First-principles data

Task: estimate the r2SCAN+SOC result for conduction-band electrons in Li2PtH2 in Immm (remark: The undoped crystal's own electrons and holes change the coefficient by 10 μV/K or more up to 10²¹ per cm³ at 300 K, up to 10²¹ at 600 K and up to 10²¹ at 900 K, and the second set's often at heavier doping and lower temperature too. Those values, of which some even have their sign reversed, hang on the overlap, and on giving electrons and holes the same relaxation time. r2SCAN can close a real gap. HSE06 gives these bands no gap).
Answer: Seebeck coefficient α for a doping density of 1e+18/cm³ at 900 K 14 μV K⁻¹, Seebeck coefficient α for a doping density of 1e+19/cm³ at 900 K 14 μV K⁻¹, Seebeck coefficient α for a doping density of 1e+20/cm³ at 900 K 14 μV K⁻¹ and Seebeck coefficient α for a doping density of 1e+21/cm³ at 900 K 10 μV K⁻¹

Task: estimate the PBEsol result for AuSn4InSb4 in P2 (ε_[001] = -1%, uniaxial).
Answer: lattice parameter a 6.606 Å, lattice constant b 6.550 Å, c lattice constant 6.571 Å, volumetric mass density 8.024 g/cm^3, mean nearest-neighbour distance 2.916 Å and shortest Sb–neighbor distance in the first coordination shell 2.917 Å

Task: estimate the r2SCAN result for Na2Ba3HgAs2S2 in P-3m1.
Answer: volumetric mass density 4.59 g/cm^3, E_hull (compound itself excluded from the hull) 27 meV/atom and energy of cohesion 3.43 eV per atom

Q: What does r2SCAN give for Al2VO4 in Imma?
A: The modulus of rigidity is 110 GPa and the Young modulus is 283 GPa.

Q: What does r2SCAN+rVV10 give for Cs2LiAlBi2 in Ibam?
A: The electron density-of-states effective mass is 0.84 mₑ, the 300 K effective density of conduction-band states N_C is 1.9e+19 cm^-3, the energy offset of the second conduction band from the first is 0.01 eV, the effective hole mass is 0.78 mₑ, the density-of-states mass m_d* for holes is 1.2 mₑ and the VB effective density of states at 300 K is 3.4e+19 cm^-3.

Task: estimate the r2SCAN+rVV10 result for AgMgGaSe3 in I-42d.
Answer: formation enthalpy -0.82 eV per atom

Q: What does r2SCAN+rVV10 give for a boron arsenide (110)/Ca3PN (110) stack?
A: The ideal work of separation (W_sep) is 0.849 J m⁻² and the minimum atom–atom distance between film and substrate is 3.02 Å.

Q: What does HSE06 give for Rb2Tb2PuS6 in C2/m (remark: 4f levels left out)?
A: The computed direct gap E_g^dir is 2.22 eV.

Q: What does r2SCAN give for Rb2HgPuO6 in C2/m?
A: The density of states at the Fermi energy including spin-orbit interaction is 0.41 per eV per atom.

Q: What does r2SCAN+rVV10 with HSE06 band edges give for a vanadium substitutional on In in BiInS3 in Pnma?
A: The (+1/+2) CTL above the VBM is 0.66 eV, the (+1/+2) CTL below the CBM is 1.51 eV, the (0/+1) CTL above the VBM is 0.80 eV, the (0/+1) CTL below the CBM is 1.37 eV, the (−1/0) CTL above the VBM is 1.64 eV and the (−1/0) CTL below the CBM is 0.53 eV.

Q: What does r2SCAN give for Sc3Ru2PdSn3 in P-62m?
A: The reflectance trough wavelength is 570 nm and the dip reflectance is 46 %.

Q: What does r2SCAN and r2SCAN+rVV10 give for AsS2 in P2_1 (remark: signs depend on the cell's orientation)?
A: The r22 is -3.77 pm/V, the r12 is -0.34 pm/V, the r32 is -0.33 pm/V, the r43 is -0.31 pm/V, the r61 is -0.25 pm/V and the r41 is 0.08 pm/V.

Q: What does r2SCAN+U give for MgNiPdF6 in P4_2nm (T/K = 300)?
A: The lattice thermal conductivity is 7.9 W/m-K, the κ_lat without phonon-isotope scattering is 8.0 W/m-K, the polycrystalline lattice thermal conductivity (100 nm grain size) is 5.7 W/m-K, the thermal diffusivity of the lattice is 2.7 mm²/s, the isochoric volumetric heat capacity is 2.91 MJ/(m³ K) and the heat-capacity-weighted anharmonic phonon linewidth as a percentage of frequency is 1.6.

Q: What does r2SCAN give for olivine-type Mg2SiSe4?
A: The volumetric mass density is 3.97 g/cm^3, the E_hull (compound itself excluded from the hull) is -18 meV/atom and the energy of cohesion is 3.69 eV per atom.

Q: What does r2SCAN+SOC give for As2TeSe2 in R-3m (remark: The undoped crystal's own electrons and holes change the coefficient by 10 μV/K or more up to 10¹⁹ per cm³ at 600 K and up to 10²⁰ at 900 K, and the second set's often at heavier doping and lower temperature too. Those values, of which some even have their sign reversed, hang on the gap, and on giving electrons and holes the same relaxation time. r2SCAN usually makes a gap too narrow. HSE06 gives these bands a gap of 0.52 eV)?
A: The σ_a/τ (undoped, 300 K) is 0.013 ×10¹⁸ per Ω m s, the σ_a/τ (undoped, 600 K) is 0.72 ×10¹⁸ per Ω m s, the σ_a/τ (undoped, 900 K) is 3.6 ×10¹⁸ per Ω m s, the intrinsic σ/τ along c at 300 K is 0.0090 ×10¹⁸ per Ω m s, the intrinsic σ/τ along c at 600 K is 0.45 ×10¹⁸ per Ω m s and the intrinsic σ/τ along c at 900 K is 2.0 ×10¹⁸ per Ω m s.

Task: estimate the r2SCAN+SOC result for LuCuS2 in P3m1.
Answer: undoped a-axis Seebeck coefficient at 900 K -327 μV K⁻¹ and thermoelectric power of the undoped crystal parallel to the c axis at 900 K 727 μV K⁻¹

Task: estimate the r2SCAN+rVV10 result for LuScO2I2 in C2/m.
Answer: mean Bader effective charge Q_B of Lu 2.11 e, mean Bader effective charge Q_B of Sc 2.03 e, mean Bader effective charge Q_B of O -1.39 e and mean Bader effective charge Q_B of I -0.67 e

Q: What does HSE06 give for Ta on the Ca site in calcium pyrotantalate in C2/m (remark: further charges may be stable)?
A: The (+2/+3) CTL above the VBM is 3.83 eV, the (+2/+3) CTL below the CBM is 2.42 eV, the (0/+2) CTL above the VBM is 5.07 eV, the (0/+2) CTL below the CBM is 1.18 eV, the (−1/0) CTL above the VBM is 5.25 eV and the (−1/0) CTL below the CBM is 1.00 eV.

Q: What does r2SCAN give for Ba2Ni2Cu in Cmce?
A: The formation enthalpy is 0.08 eV per atom.

Task: estimate the r2SCAN+SOC result for valence-band holes in Mg3MoN4 in Pmn2_1.
Answer: Seebeck coefficient α for a doping density of 1e+18/cm³ at 600 K 804 μV K⁻¹, Seebeck coefficient α for a doping density of 1e+19/cm³ at 600 K 606 μV K⁻¹, Seebeck coefficient α for a doping density of 1e+20/cm³ at 600 K 409 μV K⁻¹ and Seebeck coefficient α for a doping density of 1e+21/cm³ at 600 K 219 μV K⁻¹

Q: What does r2SCAN give for Na3YCr2S6 in C2/m?
A: The electron effective mass m_e* along the a direction is 4.0 mₑ and the electron effective mass along b is 4.4 mₑ.

Task: estimate the r2SCAN result for the (100) surface of CaLaNb2O3N3 in Pm.
Answer: surface formation energy 1.49 J m⁻²

Q: What does r2SCAN give for V12CuAl3 in Pmmm?
A: The principal component of the electric field gradient at the copper site is -0.05 ×10²¹ V/m², the EFG asymmetry (Cu) is 0.25, the magnitude of e²qQ/h at the Cu site is 0.245 MHz and the max. NQR freq. (Cu) is 0.124 MHz.

Q: What does PBEsol give for Ba2N2H in C2/c (-2% equibiaxial strain in (001))?
A: The cell volume per atom is 19.3 Å3/atom.

Task: estimate the r2SCAN+rVV10 result for the 121Sb Mössbauer spectrum of Sr2BiSb2 in Immm.
Answer: chemical isomer shift of antimony with respect to InSb -0.52 mm/s, signed quadrupole coupling constant (QCC) of Sb -14.45 mm/s, principal component of the electric field gradient at the antimony site 33.0 ×10²¹ V/m² and EFG asymmetry (Sb) 0.90

Task: estimate the PET-OMat-S (machine-learned potential) result for Zr2Co in I4/mcm.
Answer: lowest zone-center optical phonon frequency (negative if imaginary) 97.03 1/cm

Q: What does r2SCAN give for Ni3Pd3Pt2 in Immm?
A: The site-resolved magnetic moment (Pt) is 0.31 Bohr magnetons.

Task: estimate the r2SCAN result for Bi14Mo5O36 in C2.
Answer: convex hull distance ΔE_hull 1 meV/atom, energy of cohesion 4.62 eV per atom, volumetric mass density 7.92 g/cm^3 and formation energy per atom including spin-orbit coupling -1.544 eV per atom

Q: What does r2SCAN+U shifted to the HSE06 gap give for Al2MoF9 in P-3m1?
A: The n_⊥c (λ = 589 nm) is 1.44 and the refractive index along the c axis at 589 nm is 1.45.

Q: What does r2SCAN+rVV10 give for Im-3m Mo(110) on F-43m ErAuSn(110) (remark: this method failed a lab check: work of separation)?
A: The ideal work of separation (W_sep) is 3.18 J m⁻².

Q: What does r2SCAN give for La3MgCo in C2/m?
A: The formation enthalpy is -0.01 eV per atom.

Task: estimate the r2SCAN result for ZrTi2Pt9 in P4/mmm.
Answer: modulus of rigidity 117 GPa, Young modulus 303 GPa, Poisson's ratio 0.30, volumetric mass density 17.4 g/cm^3, B 253 GPa and A_U 0.25